Calculated properties

triclinic Na2InNpCl8 in P-1, triclinic
functional: r2SCAN+rVV10
effective mass of holes at an angle of 5° to [110]: 15 m_e

tetragonal Li2GaAlO4 in I-4, tetragonal
functional: TM
electron band mass: 0.43 m_e

orthorhombic C12H8CdN10S2 in Aea2, orthorhombic
functional: r2SCAN+rVV10
stiffness matrix element C44: 6.7 GPa
stiffness matrix element C55: 10.7 GPa
stiffness matrix element C66: 6.8 GPa

orthorhombic rubidium pentasulfide (Rb2S5) in P2_12_12_1, orthorhombic, (001) facet, outermost layer S, subsurface RbS, from the bulk band edges
functional: r2SCAN+rVV10
surface ionization potential: 4.75 eV

monoclinic PrHo3S6 in P2_1/m, monoclinic, manganese-on-holmium substitution, site 2e at 0.16 0.25 0.59
functional: r2SCAN with HSE06 band edges
zero-phonon line for electron capture in charge state 0: 1.16 eV

cubic ZrFe4Al in F-43m, cubic
functional: r2SCAN with spin–orbit coupling
orbital moment μL of Zr for spins parallel to the a axis: -0.017 μ_B
orbital moment μL of Fe for spins parallel to the a axis: 0.042 μ_B
orbital moment μL of Al for spins parallel to the a axis: 0.002 μ_B

orthorhombic CuGaTiSe3 in Cmcm, orthorhombic
functional: r²SCAN
plasma energy: 0.66 eV
r.m.s. Fermi speed: 2.24 ×10⁵ m/s
resistivity–mean free path product (ρλ): 292 ×10⁻¹⁶ Ω m²
plasma frequency along the direction where it is lowest: 0.20 eV
Drude plasma energy (maximum over directions): 1.01 eV
resistivity × MFP along the best axis: 131 ×10⁻¹⁶ Ω m²

tetragonal YAgAl3 in I4mm, tetragonal
functional: r²SCAN
interband imaginary permittivity ε″ at 0.5 eV: 16
interband imaginary permittivity ε″ at 0.75 eV: 63
interband imaginary permittivity ε″ at 1 eV: 30
interband imaginary permittivity ε″ at 1.25 eV: 30
interband imaginary permittivity ε″ at 1.5 eV: 33
interband imaginary permittivity ε″ at 2 eV: 27